Calculated properties

* alpha-NaFeO2-type potassium bismuth sulfide, n-type carriers: HSE06 + SOC Seebeck coefficient at 900 K and a carrier concentration of 1e+18 cm⁻³ -549 μV/K, Seebeck coefficient at 900 K and a carrier concentration of 1e+19 cm⁻³ -352 μV/K, Seebeck coefficient at 900 K and a carrier concentration of 1e+20 cm⁻³ -170 μV/K
* Hg2SnSe4 (space group I-4), electrons: HSE06 + SOC Seebeck coefficient at 900 K and a carrier concentration of 1e+18 cm⁻³ -357 μV/K, Seebeck coefficient at 900 K and a carrier concentration of 1e+19 cm⁻³ -178 μV/K, Seebeck coefficient at 900 K and a carrier concentration of 1e+20 cm⁻³ -65 μV/K